Computed values

When AlTaO₄ (aluminum tantalate) in #12 is calculated with r²SCANh, the total magnetic moment is 0.00 μB/formula unit.
When TaGaYBaN₃ in #11 is calculated with r2SCAN meta-GGA, the total magnetic moment is 0.00 μB/formula unit.